Simulation summary

KSc2F7 (Cmmm), K vacancy
functional: r²SCAN with HSE06 band edges
remark: further charges may be stable
transition level above valence band (0/-1): 2.54 eV
transition level below conduction band (0/-1): 5.80 eV

In0.5Ga0.5As/In0.25Ga0.75As on In0.5Ga0.5As(001)
functional: HSE06 + SOC
electron barrier from the first layer into the second: 0.0521 eV
hole barrier from the first layer into the second: -0.0841 eV
theoretical first layer's gap: 0.681 eV
theoretical second layer's gap: 0.649 eV